HSE06 predicts that rock-salt tin antimonide in #225 has a conventional cell volume (Z = 4) of 228.2 Å³. PBEsol predicts that Fe₂LuSi₂ in #139 has a conventional cell volume of 140.1 Å³ and a number of formula units Z of 2. r2SCAN predicts that Ti9O2N8 in R-3m has a conventional cell volume (hexagonal axes) of 564.9 Å³ and a number of atoms in the cell of 57. r2SCAN+D3(BJ) predicts that antifluorite beryllium carbide has a conventional cell volume of 80.72 Å³, a number of formula units Z of 4 and a volume per atom of 6.727 Å³.